First-principles data

Task: estimate the PET-MAD-S 1.6 (machine-learned potential) result for monoclinic Mg₂ZnTe₃ (Cc, #9).
Answer: unit-cell volume (24 atoms) 765.8 Å³ and volume per atom 31.91 Å³

Q: What does DFT-PBEsol give for Ag3AuSn2S4Te2 (P1)?
A: The unit-cell volume is 312.8 Å³ and the number of atoms in the cell is 12.

Q: What does optB88-vdW give for trigonal InGaAlSb₃ (P3m1, #156)?
A: The unit-cell volume is 195.7 Å³ and the number of formula units Z is 1.

Task: estimate the r²SCAN+rVV10 result for YWB4 (Pbam).
Answer: unit-cell volume (24 atoms) 253.2 Å³ and volume per atom 10.55 Å³

Q: What does DFT (r2SCAN) give for orthorhombic Ni₆Ge₃Sb (Amm2, #38)?
A: The unit-cell volume (Z = 6) is 787.2 Å³.

Q: What does DFT-PBEsol give for alpha-phosphorus sesquisulfide?
A: The unit-cell volume is 1373 Å³, the number of atoms in the cell is 56 and the volume per atom is 24.52 Å³.

Q: What does DFT-PBE give for cubic AgS₃ (Im3̄m, #229)?
A: The unit-cell volume is 140.5 Å³ and the number of formula units Z is 2.

Task: estimate the MACE-MPA-0 (machine-learned potential) result for Cu3Au-type Pt₃Zn.
Answer: unit-cell volume 60.56 Å³ and number of formula units Z 1